Within r2SCAN meta-GGA, the (0001) α-quartz SiO₂ surface (space group P3₂21) (outermost layer O, subsurface Si) is found to have a surface energy per unit area of 2.57 J/m2. Experiment gives SiO2 (quartz, P3121) a mean surface energy of 0.78 J/m² (powder).

the (1 0 0) monoclinic SrAs₂O₄ surface (space group C2) (outermost layer 2 As, subsurface 2 O) was studied in r²SCAN+rVV10, where its surface energy per unit area equals 0.11 J/m2.

Within GGA-PBEsol, the (1 1 0) monoclinic BaCu₄P₂ surface (space group C2/m) (7.6 Å thick film) is found to have a surface energy per unit area of 0.96 J/m2.

the (112̄0) trigonal BaCaPt₂Ga₂ surface (space group P3̄m1) (8.8 Å thick film) was studied in MS0 (remark: doubtful: it includes the strain energy of another functional's geometry), where its surface energy per unit area equals 0.81 J/m2.